Bi2In4S9 (#11), neutral vacant S site (Vac_S), in the sulfur-rich limit, 2e position at fractional coordinates 0.37, 0.25, 0.26 by r2SCAN+rVV10 -> defect formation energy without geometry optimisation 3.02 eV, total magnetic moment change ΔM 0.0 Bohr magnetons
Zn2TeSe (P-4m2), neutral Zn vacancy, Zn-rich by r2SCAN+rVV10 -> defect formation energy without geometry optimisation 3.08 eV
bct In, neutral lattice vacancy (Vac_In), In-rich regime by DFT (r2SCAN) -> defect formation energy without geometry optimisation 0.27 eV
Zn2TiO4 (P4322), neutral Ti vacancy, Ti-rich by DFT (r2SCAN) -> defect formation energy without geometry optimisation 16.08 eV, total magnetic moment change ΔM 2 Bohr magnetons
zinc blende MgSe (#216), neutral vacant Se site (Vac_Se), Se-rich regime by r2SCAN+rVV10 -> defect formation energy without geometry optimisation 4.90 eV, total magnetic moment change ΔM 0.0 Bohr magnetons
La5Sn2Ge (#55), neutral vacant Ge site (Vac_Ge), Ge-rich regime by DFT (r2SCAN) -> defect formation energy without geometry optimisation 2.68 eV
SrGaAlSe4 (#125), neutral vacant Al site (Vac_Al), Al-rich regime by r2SCAN+rVV10 -> defect formation energy without geometry optimisation 5.46 eV, total magnetic moment change ΔM 1 Bohr magnetons
Mg3Mo2Al18 (#227), neutral vacant Mo site (Vac_Mo), Mo-rich regime by DFT (r2SCAN) -> defect formation energy without geometry optimisation 2.72 eV, total magnetic moment change ΔM 0.0 Bohr magnetons